[r²SCAN] AsCuO2 (No. 5): non-polar reference's energy above the crystal = 69.3 meV/atom